Simulation summary

* Sc3Pd12Bi (P4/mmm): DFT (r2SCAN) mean Bader basin volume (Sc) 9.9 Å³, mean Bader basin volume (Pd) 17.4 Å³, mean Bader basin volume (Bi) 18.3 Å³
* Zr3HfS8 (No. 166): r2SCAN+rVV10 electrons per atom (filled shells, Hf 5d) 2.6, electrons per atom (filled shells, Zr 4d) 2.6, electrons per atom (filled shells, S 3p) 4.6, band centre from the valence band top (filled shells, S 3p) -2.32 eV
* Be5O4Te (C2221): DFT (r2SCAN) energy of formation -2.23 eV per atom
* barium molybdate (001) [I41/a]/strontium titanate (100) [Pm-3m] interface: r2SCAN+rVV10 work of separation 1.19 J/m², shortest distance across 2.16 Å, interface dipole -0.515 eV
* Sn2Rh2CaSr (No. 74): DFT (r2SCAN) density 6.423 g/cm³, mean distance to the nearest neighbour 2.845 Å, lattice constant a 6.362 Å, lattice constant b 6.363 Å, lattice constant c 14.58 Å, mean distance from Sr to its 8 nearest neighbours 3.283 Å
* B2 AlRu (No. 221): DFT (r2SCAN) superconducting gap 0.038 meV, London penetration depth 29 nm, coherence length 2600 nm, Sommerfeld coefficient with phonon enhancement 5.0 mJ/(K² mol of formula units), states of both spins at Fermi level 0.77 per eV per atom, plasma energy 8.0 eV
* NpCa2LiSe4 (No. 10): r2SCAN+rVV10 electron mass (along b) 0.11 m_e, electron mass (along [101]) 0.34 m_e, electron mass (along [10−1]) 4.0 m_e
* AlGa4Fe (No. 140), +2% axial strain in the [110] direction: DFT (r2SCAN) net moment 0.25 μB per atom
* SiO2 (No. 14): DFT (r2SCAN) electron density of states mass 0.54 m_e, effective density of conduction states at 300 K 9.9e+18 per cm³, distance to the next conduction band 2.21 eV, hole mass 3.7 m_e, hole density of states mass 3.4 m_e, effective density of valence states at 300 K 1.6e+20 per cm³
* Zn5Ag2Ni (No. 139): DFT (r2SCAN) mean Bader basin volume (Ni) 13.4 Å³, mean Bader basin volume (Ag) 17.2 Å³, mean Bader basin volume (Zn) 13.0 Å³
* Ba2BO3I (No. 164): DFT (r2SCAN) distance to the next valence band 0.18 eV
* SnLa4GeN (No. 63): DFT (r2SCAN) field gradient Vzz (N) 3.17 ×10²¹ V/m², field gradient's asymmetry (N) 0.00, quadrupole coupling size (N) 1.57 MHz, highest NQR line (N) 1.18 MHz